Mg14NbSb (Amm2)
functional: DFT-r2SCAN
EFG tensor eigenvalue V_zz for Nb: 5.81 ×10²¹ V/m²
EFG asymmetry parameter η at the Nb site: 0.08
magnitude of the Nb quadrupole coupling constant: 45.0 MHz
highest-frequency Nb NQR line: 7.49 MHz
EFG tensor eigenvalue V_zz for Sb: 9.40 ×10²¹ V/m²
EFG asymmetry parameter η at the Sb site: 0.25

K3Tl2Br5 (C2/m)
functional: r2SCAN+rVV10
effective hole mass along a direction tilted 8° from the normal to the a–b plane: 2.5 m_e
b-axis hole effective mass: 2.9 m_e
effective mass of holes at 8° to the a-axis: 15 m_e

LiCaAlF6 (LiCAF)
functional: DFT-r2SCAN
formation enthalpy: -3.88 eV/atom

NaSrIrH6 (P3m1)
functional: WC
theoretical min. direct gap: 2.618 eV

In2AlAs3 (I-4m2), In on Al's site, in the growth that favours it most
functional: r2SCAN+rVV10 with HSE06 band edges
formation energy E_f of the defect with charge 0 for a Fermi level at the top of the valence band: -0.03 eV

CeSm2YN4 (P2/m)
functional: DFT-HSE06
remark: 4f levels left out
theoretical E_g: 0.00 eV

Mn2RhAuN (P4/mmm)
functional: DFT-r2SCAN
EFG tensor eigenvalue V_zz for N: 2.51 ×10²¹ V/m²
EFG asymmetry parameter η at the N site: 0.00
magnitude of the N quadrupole coupling constant: 1.24 MHz
highest-frequency N NQR line: 0.932 MHz

Y2Rh2Bi (P4/mbm)
functional: DFT-r2SCAN
modulus of rigidity (G): 32.9 GPa
Young's modulus: 89.1 GPa
Poisson's ratio σ: 0.36
volumetric mass density: 9.13 g/cm^3
inverse volume compressibility: 103 GPa
universal anisotropy index A^U: 0.18

amorphous Hf0.59La0.41O1.795
functional: r2SCAN+rVV10
remark: a learned potential made the glass; this method failed its lab check; its conductivities tend to be low
thermal conductivity (Allen-Feldman, 100 K): 0.418 W m⁻¹ K⁻¹
thermal conductivity (Allen-Feldman, 150 K): 0.557 W m⁻¹ K⁻¹
thermal conductivity (Allen-Feldman, 200 K): 0.656 W m⁻¹ K⁻¹
thermal conductivity (Allen-Feldman, 250 K): 0.725 W m⁻¹ K⁻¹
thermal conductivity (Allen-Feldman, 400 K): 0.831 W m⁻¹ K⁻¹
thermal conductivity (Allen-Feldman, 500 K): 0.862 W m⁻¹ K⁻¹

CsCoPu2S4 (Cmcm)
functional: DFT-r2SCAN
V/N: 25.3 Å³/atom

C4H11NO2Te (Pmn21)
functional: rVV10
lowest zone-center optical phonon frequency (negative if imaginary): 22.88 cm⁻¹

Cu2ZnO4 (I41/a), calculated at 600 K
functional: DFT-r2SCAN
frequency below which phonons contribute 50% of κ_L in 100 nm grains: 78 cm⁻¹
frequency below which phonons contribute 90% of κ_L in 100 nm grains: 242 cm⁻¹

BiMnIn2S6 (P-1)
functional: DFT-r2SCAN
elastic stiffness constant C11: 107 GPa
elastic stiffness constant C12: 43.2 GPa
elastic stiffness constant C13: 39.5 GPa
elastic stiffness constant C22: 72.1 GPa
elastic stiffness constant C23: 47.5 GPa
elastic stiffness constant C33: 72.7 GPa

Ni16O15(OH)2 (P-3m1)
functional: r2SCAN+U+rVV10
formation enthalpy: -1.22 eV/atom

VRe (Pm-3m)
functional: r2SCAN, from the optical spectrum
plasma frequency of the conduction electrons: 5.47 eV

SnGe4 (Imma), +2.4% biaxial strain in the (100) plane
functional: DFT-HSE06
DOS within ~0.2 eV of E_F: 0.032 states/eV per atom
energy difference ΔE with respect to the unstrained lattice: 12.57 meV atom⁻¹
average in-plane stress (tensile positive): 3.125 GPa

NiVO3 (P-1), (001) face, terminated by Ni over 3 O
functional: r2SCAN+U
surface energy: 1.16 J/m2

K2TiH5 (P4/mmm), fixed K2CrH5 cell
functional: PBEsol+DMFT
largest lasting magnetic moment of any d shell in the paramagnetic regime: 0.739 μB
largest instantaneous d-shell magnetic moment: 1.507 μB
mass enhancement m*/m: 2.439

AgAuS2 (C2/m)
functional: r2SCAN+SOC
remark: doubtful: it includes the strain energy of another functional's geometry
formation enthalpy: -0.15 eV/atom

Mg4RhAgAu2 (R-3m)
functional: DFT-r2SCAN
V/N: 16.8 Å³/atom

Hf3TiN5 (P21/m)
functional: DFT-r2SCAN
volumetric mass density: 9.86 g/cm^3
energy relative to the most stable decomposition products: 20 meV atom⁻¹
cohesive energy: 7.17 eV/atom
electronic DOS g(E_F): 0.13 per eV per atom

LaRu2Ge2 (I4/mmm)
functional: DFT-r2SCAN
compressive thermal stress along a per unit temperature rise in a fixed cell at 300 K: 2.9 MPa/K
b-axis thermal pressure coefficient at 300 K: 2.9 MPa/K
temperature derivative of thermal pressure in the c direction at 300 K: 3.0 MPa/K

MnFeGa (Pnma)
functional: DFT-r2SCAN
bulk modulus B_0: 125 GPa

CaMg2Ga (Cmcm)
functional: DFT-r2SCAN
plasma frequency ω_p: 4.09 eV
Fermi velocity v_F (rms): 5.71 ×10⁵ m/s
figure of merit ρ_0λ: 18.0 ×10⁻¹⁶ Ω m²
min. plasma freq.: 3.91 eV
largest principal plasma frequency: 4.22 eV
product of resistivity and electron mean free path along the most favourable axis: 17.8 ×10⁻¹⁶ Ω m²